Simulation summary

Compound	Symmetry	System	Functional	Remark	Result
ordered TiTa0.5Nb0.5Cu4	No. 12	+2% biaxial strain in the (010) plane, other dimensions held	PET-OMAD-S (machine-learned potential)	without LO-TO splitting	top zone-centre optical mode 295 1/cm
Mo4Ta3Ti	No. 123	-	r²SCAN	-	mean Ti Bader volume 10.2 Å3; mean Ta Bader volume 15.8 Å3; mean Mo Bader volume 18.4 Å3
ordered LaPd2In0.5Ga1.5	No. 115	-	r²SCAN	-	plasma frequency ωp 4.37 eV; √⟨v_F²⟩ 4.78 ×10⁵ m/s; product of electrical resistivity ρ and carrier mean free path λ 13.3 ×10⁻¹⁶ Ω m²; lowest plasma frequency ωp 3.10 eV; largest intraband plasma frequency 4.88 eV; ρλ along the most favorable axis 10.5 ×10⁻¹⁶ Ω m²
AlBCu2S4	No. 82	S vacancy defect (Vac(S))	HSE	-	transition level (2+/0) above Ev 0.70 eV; transition level (2+/0) below Ec 2.30 eV; acceptor level (0/-) above Ev 2.29 eV; acceptor level (0/-) below Ec 0.72 eV; double acceptor level (-/2-) above Ev 2.76 eV; double acceptor level (-/2-) below Ec 0.24 eV
Sr2Al2O5	Ima2	N on O's site, site 8c at 0.14 0.05 0.49	r2SCAN with HSE06 band edges	-	E_ZPL (electron capture, initial charge 0) 2.60 eV; reorganization energy for electron capture by the q = 0 defect 1.29 eV; ⟨ħω⟩ (e⁻ capture, initial q = 0) 61 meV; lower-bound estimate of the Huang–Rhys parameter S for electron trapping in charge state 0 21.1; classical energy barrier to non-radiative electron capture by the defect in charge state 0 0.33 eV; PL peak position for radiative electron capture by the 0 charge state 1.31 eV
Cu4RuZn5	No. 47	-	r²SCAN	-	calculated energy band gap 0.00 eV
Mn5Ti4V3	No. 38	-	r²SCAN	-	magnetization 0.28 T; spin polarization at the Fermi level -2 %
La2O4Sr	No. 227	Sr-on-La antisite (Sr(La))	r2SCAN with HSE06 band edges	further charges may be stable	acceptor level (0/-) above Ev 0.88 eV; acceptor level (0/-) below Ec 4.26 eV
yttrium gallium garnet (Ga5O12Y3)	-	Ga self-interstitial (Ga(i)), in the growth that favours it most	r2SCAN with HSE06 band edges	-	E_form at the VBM (q = +3) -6.05 eV; E_form at the VBM (q = +1) 1.76 eV; E_form at the VBM (q = 0) 7.08 eV
Mg3PdO2(BO3)2	C2/m	(11-1) surface, ending in O over 2 O, from the bulk band edges	r²SCAN	-	surface IP 6.85 eV
BiCd2O6Sb	No. 148	-	HSE	-	calculated energy band gap 3.34 eV
Fe2As3P	Pm	-	r²SCAN	-	hole mass 22° off [10−1] 1.1 m₀; effective hole mass parallel to b 2.2 m₀; hole mass 15° off [101] 2.5 m₀
Bi2Te2Se(0001)/monoclinic BiVO4(010)	-	-	r2SCAN+rVV10	-	work of separation per unit area 0.309 J/m^2; minimum distance across the interface d_min 3.12 Å; dipole-induced potential shift at the interface -0.330 eV
AgSSe2SrY	No. 63	-	r²SCAN	-	S a-axis RMS displacement at 298 K 0.091 Å; square root of the b-axis mean-square displacement of S at 298 K 0.101 Å; rms displacement of S along c at 298 K 0.093 Å
AlGa2Pt5	No. 55	-	r²SCAN	-	hyperbolic bandwidth 0.00 eV; interband ε2 averaged over 800–2500 nm 38
La3PdSi3	No. 12	-	r²SCAN	metallic, and in good metals electrons carry most of the heat	ratio of bulk modulus to shear modulus 1.89; speed of sound (longitudinal) 4.64 km s⁻¹; transverse elastic wave velocity vt 2.59 km s⁻¹; average acoustic velocity 2.88 km s⁻¹; θ_Debye 295 K; κ_min 0.65 W/mK